{"compound": "tetragonal ordered CuTe0.5S0.5", "space_group": "P-4m2", "method": "r2SCAN+rVV10", "volume of the unit cell (4 atoms) [Å³]": 81.44}
{"compound": "monoclinic ZrPt5", "space_group": "P2/m", "method": "PBEsol", "cell volume [Å³]": 94.14, "number of formula units Z": 1}
{"compound": "tetragonal calcium tungsten oxide", "space_group": "I41/amd", "method": "HSE06", "volume of the conventional unit cell (Z = 4) [Å³]": 364.6, "volume per atom [Å³]": 15.19}
{"compound": "K3NaIr8Zn4Ge8", "space_group": "P4mm", "method": "r2SCAN+rVV10", "volume of the conventional unit cell [Å³]": 488.6, "number of formula units Z": 1, "volume per atom [Å³]": 20.36}
{"compound": "tetragonal PtPdSi", "space_group": "P4/nmm", "method": "HISS+SOC", "unit-cell volume (Z = 2) [Å³]": 85.56}
{"compound": "monoclinic Tl3In2I5", "space_group": "C2/m", "method": "PBEsol", "volume of the conventional unit cell [Å³]": 804.5, "number of atoms in the cell": 20}
{"compound": "orthorhombic uranyl oxide", "space_group": "Pnma", "method": "r2SCAN", "unit cell volume (16 atoms) [Å³]": 223.4}
{"compound": "tetragonal TaCuZn2", "space_group": "P4/mmm", "method": "r2SCAN", "conventional cell volume (Z = 1) [Å³]": 56.37}
{"compound": "BiSc3S6", "space_group": "P21/m", "method": "r2SCAN+rVV10", "cell volume V [Å³]": 414.8, "number of formula units Z": 2}
{"compound": "tetragonal Sc3Cu2Hg", "space_group": "P4/mmm", "method": "PBEsol", "cell volume V (Z = 1) [Å³]": 107.7, "volume per atom [Å³]": 17.95}
{"compound": "Cs3Rb2AgSb2", "space_group": "R-3m", "method": "rev-vdW-DF2", "unit cell volume (hexagonal axes, Z = 3) [Å³]": 1060}
{"compound": "BaLa2Ga5", "space_group": "R-3m", "method": "r2SCAN+rVV10", "cell volume V (hexagonal axes, 48 atoms) [Å³]": 1298, "volume per atom [Å³]": 27.05}
{"compound": "cubic Al4LaY", "space_group": "F-43m", "method": "HSEsol", "unit cell volume [Å³]": 504.6, "number of atoms in the cell": 24}
{"compound": "B3PAsSb", "space_group": "Cm", "method": "PBEsol", "unit cell volume (12 atoms) [Å³]": 170.0}
{"compound": "CsCl-type LiPb", "method": "r2SCAN+D3(BJ)", "cell volume V (2 atoms) [Å³]": 42.96, "volume per atom [Å³]": 21.48}
{"compound": "ordered inverse spinel magnesium indium oxide", "space_group": "P4122", "method": "r2SCAN", "unit-cell volume [Å³]": 350.0, "number of atoms in the cell": 28}
{"compound": "orthorhombic RuAgPtNiAl4", "space_group": "Pmmm", "method": "LDA", "unit cell volume (8 atoms) [Å³]": 106.3}
{"compound": "CaYPt4In2", "space_group": "P-6m2", "method": "HSE06", "unit cell volume (Z = 1) [Å³]": 162.7}
{"compound": "tetragonal Ba4Nb4O11", "space_group": "P4/mmm", "method": "r2SCAN", "volume of the unit cell [Å³]": 275.5, "number of atoms in the cell": 19}
{"compound": "tetragonal Rb2AlH5", "space_group": "P4/mmm", "method": "LDA", "unit cell volume [Å³]": 127.1, "number of formula units Z": 1}
{"compound": "tetragonal Pb5SnS6", "space_group": "P4/mmm", "method": "PET-MAD-S 1.6 (machine-learned potential)", "cell volume V [Å³]": 317.4, "number of formula units Z": 1, "volume per atom [Å³]": 26.45}
{"compound": "orthorhombic SnGe2SiO8", "space_group": "Imm2", "method": "PBEsol", "conventional cell volume [Å³]": 233.8, "number of formula units Z": 2, "volume per atom [Å³]": 9.741}
{"compound": "CsTiTe2", "space_group": "P-3m1", "method": "r2SCAN", "unit-cell volume (Z = 1) [Å³]": 136.8}
{"compound": "orthorhombic AuGa", "space_group": "Pnma", "method": "PBE", "unit cell volume [Å³]": 147.5, "number of atoms in the cell": 8, "volume per atom [Å³]": 18.44}
{"compound": "tetragonal Pt3PdNi4", "space_group": "P4mm", "method": "LDA", "unit cell volume [Å³]": 99.36, "number of atoms in the cell": 8}
{"compound": "rhombohedral zirconium(IV) sulfide", "space_group": "R-3m", "method": "rev-vdW-DF2", "unit cell volume (hexagonal axes, Z = 6) [Å³]": 408.7}
{"compound": "monoclinic CsK3Bi2O5", "space_group": "Cm", "method": "r2SCAN", "unit cell volume [Å³]": 511.9, "number of atoms in the cell": 22, "volume per atom [Å³]": 23.27}
{"compound": "cubic Li2CuSi", "space_group": "F-43m", "method": "PBE", "unit cell volume (16 atoms) [Å³]": 199.2}
{"compound": "CdI2-type tin(IV) selenide", "method": "LDA", "unit-cell volume (Z = 1) [Å³]": 73.24}
{"compound": "delta′-NbN", "space_group": "P63/mmc", "method": "MACE-MPA-0 (machine-learned potential)", "conventional cell volume [Å³]": 43.58, "number of formula units Z": 2, "volume per atom [Å³]": 10.90}
{"compound": "Sr2InTaO6", "space_group": "P21/c", "method": "r2SCAN", "unit cell volume (20 atoms) [Å³]": 268.4, "volume per atom [Å³]": 13.42}
{"compound": "ScGaSi2O7", "space_group": "C2", "method": "PBE", "unit-cell volume (22 atoms) [Å³]": 246.4}